{"compound": "KAg2SbS4", "space_group": "I-42m", "system": "electrons as charge carriers", "method": "HSE06+SOC", "S at carrier concentration 1e+18 cm⁻³ and T = 300 K [μV/K]": -327, "S at carrier concentration 1e+19 cm⁻³ and T = 300 K [μV/K]": -147, "S at carrier concentration 1e+20 cm⁻³ and T = 300 K [μV/K]": -40}
{"compound": "CaC2-type barium carbide", "system": "p-type carriers", "method": "r2SCAN+SOC", "S at carrier concentration 1e+18 cm⁻³ and T = 300 K [μV/K]": 826, "S at carrier concentration 1e+19 cm⁻³ and T = 300 K [μV/K]": 628, "S at carrier concentration 1e+20 cm⁻³ and T = 300 K [μV/K]": 429, "S at carrier concentration 1e+21 cm⁻³ and T = 300 K [μV/K]": 227}
{"compound": "Ba2ZnAs2", "space_group": "Ibam", "system": "electrons as charge carriers", "method": "r2SCAN+SOC", "remark": "The undoped crystal's own electrons and holes change the coefficient by 10 μV/K or more up to 10¹⁹ per cm³ at 900 K, and the second set's often at heavier doping and lower temperature too. Those values hang on the gap, and on giving electrons and holes the same relaxation time. r2SCAN usually makes a gap too narrow. HSE06 gives these bands a gap of 1.11 eV", "S at carrier concentration 1e+18 cm⁻³ and T = 300 K [μV/K]": -431, "S at carrier concentration 1e+19 cm⁻³ and T = 300 K [μV/K]": -240, "S at carrier concentration 1e+20 cm⁻³ and T = 300 K [μV/K]": -103, "S at carrier concentration 1e+21 cm⁻³ and T = 300 K [μV/K]": -58}
{"compound": "CsPO2F2 (cesium difluorophosphate)", "space_group": "Pnma", "system": "electrons as charge carriers", "method": "r2SCAN+SOC", "S at carrier concentration 1e+18 cm⁻³ and T = 300 K [μV/K]": -410, "S at carrier concentration 1e+19 cm⁻³ and T = 300 K [μV/K]": -218, "S at carrier concentration 1e+20 cm⁻³ and T = 300 K [μV/K]": -71}
{"compound": "MgCd3Se4", "space_group": "P-43m", "system": "electrons as charge carriers", "method": "HSE06+SOC", "S at carrier concentration 1e+18 cm⁻³ and T = 300 K [μV/K]": -248, "S at carrier concentration 1e+19 cm⁻³ and T = 300 K [μV/K]": -90, "S at carrier concentration 1e+20 cm⁻³ and T = 300 K [μV/K]": -24}
{"compound": "V2O5", "space_group": "C2/m", "system": "electrons", "method": "HSE06+SOC", "S at carrier concentration 1e+18 cm⁻³ and T = 300 K [μV/K]": -654, "S at carrier concentration 1e+19 cm⁻³ and T = 300 K [μV/K]": -456, "S at carrier concentration 1e+20 cm⁻³ and T = 300 K [μV/K]": -263, "S at carrier concentration 1e+21 cm⁻³ and T = 300 K [μV/K]": -104}
{"compound": "ZnBeSe2", "space_group": "P-4m2", "system": "p-type carriers", "method": "HSE06+SOC", "S at carrier concentration 1e+18 cm⁻³ and T = 300 K [μV/K]": 408, "S at carrier concentration 1e+19 cm⁻³ and T = 300 K [μV/K]": 230, "S at carrier concentration 1e+20 cm⁻³ and T = 300 K [μV/K]": 119, "S at carrier concentration 1e+21 cm⁻³ and T = 300 K [μV/K]": 43}
{"compound": "HgCdTe2", "space_group": "Cm", "system": "p-type carriers", "method": "HSE06+SOC", "S at carrier concentration 1e+18 cm⁻³ and T = 300 K [μV/K]": 421, "S at carrier concentration 1e+19 cm⁻³ and T = 300 K [μV/K]": 242, "S at carrier concentration 1e+20 cm⁻³ and T = 300 K [μV/K]": 100, "S at carrier concentration 1e+21 cm⁻³ and T = 300 K [μV/K]": 27}
{"compound": "black arsenic", "system": "p-type carriers", "method": "HSE06+SOC", "S at carrier concentration 1e+18 cm⁻³ and T = 300 K [μV/K]": 371, "S at carrier concentration 1e+19 cm⁻³ and T = 300 K [μV/K]": 186, "S at carrier concentration 1e+20 cm⁻³ and T = 300 K [μV/K]": 58}
{"compound": "Sr5SnSe6", "space_group": "C2/m", "system": "p-type carriers", "method": "HSE06+SOC", "S at carrier concentration 1e+18 cm⁻³ and T = 300 K [μV/K]": 674, "S at carrier concentration 1e+19 cm⁻³ and T = 300 K [μV/K]": 477, "S at carrier concentration 1e+20 cm⁻³ and T = 300 K [μV/K]": 283, "S at carrier concentration 1e+21 cm⁻³ and T = 300 K [μV/K]": 103}
{"compound": "DyIr3B2", "space_group": "P6/mmm", "system": "electrons", "method": "hybrid DFT (HSE06)", "S at carrier concentration 1e+18 cm⁻³ and T = 300 K [μV/K]": -6, "S at carrier concentration 1e+19 cm⁻³ and T = 300 K [μV/K]": -6, "S at carrier concentration 1e+20 cm⁻³ and T = 300 K [μV/K]": -6, "S at carrier concentration 1e+21 cm⁻³ and T = 300 K [μV/K]": -7}
{"compound": "Sb2O5 (antimony pentoxide)", "space_group": "C2/c", "system": "electrons as charge carriers", "method": "r2SCAN+SOC", "S at carrier concentration 1e+18 cm⁻³ and T = 300 K [μV/K]": -319, "S at carrier concentration 1e+19 cm⁻³ and T = 300 K [μV/K]": -141, "S at carrier concentration 1e+20 cm⁻³ and T = 300 K [μV/K]": -38}